Computed values

Crystal  Symmetry  Case  expt.  Theory  Remark  Result
Hf₂N₂S  P3̄m1  under 8 GPa  -  MS2  -  volume 13.4 Å³ per atom
C₁₆H₁₂Br₂CuN₈  P1̄  -  -  r2SCAN+rVV10 shifted to the HSE06 gap  -  refractive index n at 9° from [100] (λ = 589 nm) 1.70; n(589 nm) nearly ⊥ ab 1.92; n(589 nm) at 15° from the b axis 2.03
ZrNi5P  P4/mmm  -  -  DFT-r2SCAN  -  interband imaginary permittivity ε″ at 0.5 eV 28; interband imaginary permittivity ε″ at 0.75 eV 32; interband imaginary permittivity ε″ at 1 eV 40; interband imaginary permittivity ε″ at 1.25 eV 36; interband imaginary permittivity ε″ at 1.5 eV 35; interband imaginary permittivity ε″ at 2 eV 28
hexagonal SrPd₅ (101̄0)/tetragonal Si₃Ge (210) [diamond structure (310)]  -  -  -  r2SCAN+rVV10  this method failed a lab check: work of separation  work of separation 3.90 J/m2
Ti13Nb3  Amm2  -  -  DFT-PBEsol  -  electronic density of states near the Fermi level (within about 0.4 eV) 1.438 states/eV per atom
Rb₆MgO₄  P6₃mc  -  -  DFT-r2SCAN  -  minimum magnesium–oxygen bond distance d_min 2.02 Å; minimum rubidium–oxygen bond distance d_min 2.75 Å
C₈H₉F₈N₄NiSb  P4/nmm  -  -  r2SCAN+rVV10  -  dν/dP of the highest-wavenumber mode 7.0 cm-1/GPa; mode gamma of the highest-energy phonon 0.09; minimum mode Grüneisen parameter for frequencies at or above 50 cm-1 -1.4; elastic bulk modulus 43 GPa
NaLiSe  Pnma  holes  -  r2SCAN + SOC  -  maximum power factor per unit relaxation time (PF/τ) at 300 K 7.8 ×10¹⁰ W/(m K² s); maximum power factor per unit relaxation time (PF/τ) at 600 K 21 ×10¹⁰ W/(m K² s); maximum power factor per unit relaxation time (PF/τ) at 900 K 33 ×10¹⁰ W/(m K² s)
Pd₂CuAu₂  C2/m  -  -  DFT-r2SCAN  -  colour parameter L* 81; color coordinate a* 1; colour coordinate b* 6; chroma C* 6
GaN  -  Mn_{Ga}–Ge_{Ga} pair  -  DFT-HSE06  -  Eb (energy released on pairing) for Ge_{Ga}[+1] + Mn_{Ga}[+1] ⇌ (Ge_{Ga}–Mn_{Ga})[+2] -0.31 eV; Eb (energy released on pairing) for Ge_{Ga}[+1] + Mn_{Ga}[0] ⇌ (Ge_{Ga}–Mn_{Ga})[+1] 0.11 eV; Eb (energy released on pairing) for Ge_{Ga}[+1] + Mn_{Ga}[-1] ⇌ (Ge_{Ga}–Mn_{Ga})[0] 0.53 eV
ZrVMn  Imma  -  -  DFT-r2SCAN  -  d ln μ/d ln V of the magnetic moment μ 1.74; bulk modulus B 103 GPa
Sr2Ta2O7  Cmc21  -  Sr2Ta2O7 (Cmcm): band gap = 4.6 eV (powder)  DFT-HSE06  -  computed electronic band gap 4.40 eV